{"compound": "Ag2LiRbTe2", "space_group": "C2/m", "method": "r2SCAN+rVV10", "computed least direct gap with spin-orbit coupling [eV]": 0.86}